First-principles data

Au$_2$NiRhO$_4$ [R$\bar{3}$m], (1+1) SL | r2SCAN (remark: doubtful: two programs disagree under PBEsol) | magnetic moment 0.13 μB per atom
PtC$_{10}$N$_2$H$_{10}$Cl$_2$ [P$\bar{1}$] | r2SCAN | r²SCAN bandgap excluding SOC 2.58 eV
CaIn$_5$O$_8$ [F$\bar{4}$3m] | TM (remark: doubtful: the k-mesh, or the interpolation on it, may be too coarse) | density of electronic states g(E) within roughly 0.4 eV on either side of the Fermi level 0.101 states/eV per atom
NiCoGe$_2$Si$_2$ [R3m] | PBEsol | lowest zone-center optical phonon frequency (negative if imaginary) 89.70 cm⁻¹ | basal-plane resistivity due to electron-phonon scattering at room temperature 9.571 uOhm cm | phonon-induced electrical resistivity in the c direction at room temperature 10.20 uOhm cm | electron-phonon coupling parameter 0.248 | mean free path of electrons at room temperature 16.43 nm
Pr$_2$Pd$_2$In(110) surface [P4/mbm], top layer a half-occupied layer of Pr, then 2 In | r2SCAN | E$_{vac}$ − E$_F$ 3.58 eV
rubidium tantalate [R3m] | Meep, on r2SCAN with the gap of HSE06 | 193 nm extinction ratio as a wire-grid polarizer 40.8 dB | optical transmission through the wire-grid polarizer (WGP) at 193 nm 26 %
Sc$_3$RuCoAl$_4$ [P$\bar{6}$] | PBEsol+DMFT | maximum PM-phase persistent d-shell moment 0.133 μ_B | maximum instantaneous local moment of a d shell 1.422 μ_B | ratio of the quasiparticle effective mass to the band mass 1.107
HfSn(PO4)2 [C2/m] | r2SCAN | elastic shear modulus 39.3 GPa | tensile modulus 98.6 GPa | negative ratio of transverse to axial strain 0.25 | mass per unit volume 4.85 g cm⁻³ | modulus of hydrostatic compression 54.8 GPa | universal anisotropy index A^U 1.3
NaBS$_2$O$_8$ [P2/c], H interstitial defect (H$_{i}$), in the growth limit that most favours this defect | r2SCAN with HSE06 band edges | defect formation energy at mid-gap 2.09 eV
NaErCl$_4$(010) surface [P2/c], top layer 2 Cl, then Na, from the bulk band edges | HSE06 (remark: 4f levels left out) | E$_{vac}$ − E$_{VBM}$ 8.30 eV
Sb$_8$Te$_3$ [R$\bar{3}$m] | r2SCAN+rVV10 | elastic shear modulus 24.4 GPa | tensile modulus 59.8 GPa | negative ratio of transverse to axial strain 0.23 | mass per unit volume 6.48 g cm⁻³ | modulus of hydrostatic compression 32.7 GPa | universal anisotropy index A^U 3.0
germanium(IV) selenide [I$\bar{4}$2d] | mBJ | computed lowest direct band-gap energy E$_{dir}$ 2.690 eV; vs measured: GeSe2 (P21/c): band gap 2.5 eV (crystalline)